YCu6O8 in Fm-3m was studied in r2SCAN, where its unit cell volume equals 784.8 Å³, its number of formula units Z equals 4 and its volume per atom equals 13.08 Å³. ThY3H6 in R-3m was studied in r2SCANh, where its unit cell volume (hexagonal axes) equals 422.4 Å³ and its number of atoms in the cell equals 30. Within r2SCAN, ZnCaCl4 in I4_1/a is found to have a unit cell volume (24 atoms) of 561.1 Å³. Within RPBE, PbBr2 in Fm-3m is found to have a unit cell volume (Z = 4) of 432.8 Å³ and a volume per atom of 36.07 Å³. Within PBEsol, In3Ga4BP8 in P3m1 is found to have a unit cell volume of 334.8 Å³ and a number of atoms in the cell of 16. Ni6ErYSi4 in P6/mmm was studied in HSE06 (remark: not the ground state; doubtful: the cells may be in different spin or electronic states, so their differences needn't come from the stated change), where its unit cell volume (12 atoms) equals 165.6 Å³. Within PBE, K2PtO3 in C2/m is found to have a unit cell volume (24 atoms) of 351.1 Å³. Within rVV10, WO2 in R3m is found to have a unit cell volume (hexagonal axes) of 105.3 Å³ and a number of atoms in the cell of 9.